First-principles data

According to HSE06 hybrid DFT, CsMgMnCl6 (space group C2, monoclinic) has a maximum absolute site-projected moment within Mn spheres of 3.75 μ_B.